Simulation summary

copper indium aluminum selenide Cu2InAlSe4 (I-4), missing Al atom (v_Al) by HSE06 hybrid DFT => transition level ε(−2/−1) measured from the VBM 0.79 eV, transition level ε(−2/−1) measured down from the CBM 0.68 eV, transition level ε(−3/−2) measured from the VBM 1.18 eV, transition level ε(−3/−2) measured down from the CBM 0.28 eV
P6/mmm ThNi2(10-11) on Cmcm Y3Ge4(001) by r2SCAN+rVV10 => interface separation energy 2.86 J/m^2, shortest interatomic distance across the interface 2.45 Å, Φ(film) − Φ(substrate) 0.51 eV
potassium manganese chloride K3MnCl7 (P4/mbm) by r2SCAN+U+rVV10 => calculated minimum direct band gap 1.19 eV
SrAg2GeSeS3 (P1) by r2SCAN meta-GGA (remark: signs depend on the cell's orientation) => piezoelectric polarisation per unit strain, e11 -0.06 C/m2, piezoelectric polarisation per unit strain, e12 0.19 C/m2, piezoelectric polarisation per unit strain, e13 0.10 C/m2, piezoelectric polarisation per unit strain, e14 0.07 C/m2, piezoelectric polarisation per unit strain, e15 0.01 C/m2, piezoelectric polarisation per unit strain, e16 -0.04 C/m2
lanthanum zinc silicide La2Zn2Si (C2/m) by r2SCAN meta-GGA => optical dielectric constant (real part, 633 nm) 1.9, absorptive part ε2 of the complex permittivity for 633 nm light 19
Sr2AlSn2 (Ibam) by r2SCAN meta-GGA => abs. cross section per particle volume (small sphere in water, 400–700 nm) 13 μm²/μm³, abs. cross section per particle volume (small sphere in water, 700–1350 nm) 7.4 μm²/μm³
ScHBr2 (P63/mmc) by r2SCAN+rVV10 => H NQCC (absolute value) 0.035 MHz, highest H NQR frequency 0.026 MHz, Vzz at the Br nucleus 6.15 ×10²¹ V/m², Br quadrupolar asymmetry parameter ηQ 0.00, Br NQCC (absolute value) 45.9 MHz, highest Br NQR frequency 23.0 MHz
barium yttrium telluride BaY2Te4 (Pnma), Zr on the Y site (Zr_Y), crystallographic site 4c, frac. coords. [0.08, 0.25, 0.9] by r2SCAN+rVV10 with HSE06 band edges (remark: further charges may be stable) => number of unpaired spins in charge state +1 0.00, number of unpaired spins in charge state 0 1
ScHf4NbSi4 (P4/m) by r2SCAN meta-GGA => N(EF) 0.62 per eV per atom
monoclinic HfO2 (P21/c), Mg on Hf's site next to W on Hf's site by r2SCAN meta-GGA => transition level ε(−1/0) measured from the VBM 2.70 eV, transition level ε(−2/−1) measured from the VBM 3.31 eV, transition level ε(−3/−2) measured from the VBM 4.64 eV
AlGaN2(010) [wurtzite (10-10)] grown on Ba2TiSi2O8(110) by r2SCAN+rVV10 with HSE06 band edges => VBO (film − the substrate) 1.59 eV, CBO (film − the substrate) 0.115 eV
potassium rhodium protactinium sulfide KRhPaS3 (Cmcm) by r2SCAN meta-GGA => calculated electronic band gap Eg with SOC included 0.00 eV
alpha-LaS2 (P21/c) by r2SCAN meta-GGA => avg. Bader charge (La) 1.92 e, avg. Bader charge (S) -0.96 e
strontium gallium iridium oxide Sr2GaIrO6 (C2/m) by r2SCAN meta-GGA => magnetic moment per atom 0.00 μ_B/atom
beta-GeSe2 (P21/c) by r2SCAN and r2SCAN+rVV10 => optical permittivity ε_opt 5.88, ε_ionic 1.84, refractive index 2.42, birefringence magnitude 0.352, below-bandgap Fresnel reflectance 0.173, electronic polarizability 13.0 Å³ per formula unit; vs observed: GeSe2 (phase not stated): refractive index = 3.32 (at 589 nm, greatest principal value)
Tl2Ag(CO3)2 (C2/m) by r2SCAN meta-GGA => volume 15.6 Å³/atom
Cd3Zn5S5Se3 (P3m1) by LAK (remark: doubtful: it includes the strain energy of another functional's geometry) => ΔEf -0.94 eV per atom
Cr-Pd-Pt compound CrPd3Pt4 (I4/mmm) by r2SCAN meta-GGA => volume 14.9 Å³/atom
calcium gold antimonide CaAuSb (P63/mmc) by r2SCAN meta-GGA => DOS at the Fermi level (SOC included) 0.03 per eV per atom
Zr2SnS5Se (P3m1), pressurized to 1 GPa by r2SCAN+D3(BJ) => calculated bandgap energy 0.73 eV
aluminum tantalum oxide AlTaO4 (I41md) by r2SCAN meta-GGA => ⟨ħω_LO⟩ 83 meV
EuYCuSeS2 (Cmcm) by r2SCAN meta-GGA => 4p orbital population per Se atom (occupied states) 4.7, Se 4p-band center vs. VBM (occupied states) -4.25 eV, 3p orbital population per S atom (occupied states) 4.8, S 3p-band center vs. VBM (occupied states) -4.12 eV
LiFeN (Pmn21), (100) surface, 7.1 Å film by DFT (PBEsol) => WF 3.49 eV
Np3S5 (Pnma) by r2SCAN meta-GGA => n-type DOS effective mass 3.7 m_e, NC (300 K) 1.8e+20 cm^-3, energy separation to the next conduction band of the same spin 0.00 eV, spin splitting between the conduction band edges 0.64 eV, effective mass (holes) 2.1 m_e, effective hole mass for density of states calculations 2.9 m_e